First-principles data

At the HSE06 level, ZrPd3 (Pm-3m) shows a conventional cell volume (Z = 1) of 63.59 Å³ and a volume per atom of 15.90 Å³.

At the revPBE level, hexagonal LaCu₂ (P6/mmm, No. 191) shows a unit cell volume of 64.65 Å³ and a number of atoms in the cell of 3.

At the r2SCAN level, τ-boride Hf₂Ni₂₁B₆ shows a unit cell volume (Z = 4) of 1151 Å³.

At the PBEsol level, AgCd2AlTe4 (I-42m) shows a cell volume of 512.6 Å³ and a number of formula units Z of 2.

At the optB88-vdW level, rhombohedral Na₄CdAs₂ (R3̄m, No. 166) shows a volume of the conventional unit cell (hexagonal axes, Z = 3) of 594.2 Å³ and a volume per atom of 28.30 Å³.

According to r2SCAN+rVV10, rocksalt zirconium mononitride has a unit cell volume of 96.11 Å³, a number of atoms in the cell of 8 and a volume per atom of 12.01 Å³.

According to r2SCAN, tetragonal YNbPt₆ (P4/mmm, No. 123) has a unit cell volume of 131.4 Å³ and a number of formula units Z of 1.

At the HSE06 level, Sc3Au2Zn2Sn2 (Cm) shows a unit-cell volume (Z = 2) of 356.4 Å³ and a volume per atom of 19.80 Å³.

At the r2SCAN level, orthorhombic Au₅Al (Pmmn, No. 59) shows a cell volume of 204.6 Å³ and a number of atoms in the cell of 12.

According to r2SCAN+rVV10+SOC, tetragonal Ta₅TiIn₂ (I4/mmm, No. 139) has a unit-cell volume (Z = 2) of 293.0 Å³.

At the EAM (force field) level, orthorhombic MoPt (Pmma, No. 51) shows a unit cell volume of 63.84 Å³ and a number of formula units Z of 2.

According to PBE, orthorhombic BaSbCl (Pnma, No. 62) has a conventional cell volume of 441.4 Å³ and a number of atoms in the cell of 12.

At the r2SCAN+D3(BJ) level, monoclinic Sb₂SeTe₂ (P2₁/m, No. 11) shows a volume of the unit cell of 311.6 Å³ and a number of atoms in the cell of 10.

At the PBE level, cubic ErScPt₂ (Fm3̄m, No. 225) shows a unit-cell volume of 311.0 Å³ and a number of formula units Z of 4.

According to PBEsol, tetragonal Ru₂IrNi₂Al₅ (P4mm, No. 99) has a cell volume V (10 atoms) of 126.6 Å³.

According to r2SCAN+rVV10, La2CdO2Se2 (P42/nmc) has a unit cell volume (14 atoms) of 307.2 Å³.